sodium mercury fluoride (Na2HgF6) [No. 162] by r2SCAN -> net moment 0.00 μB/formula unit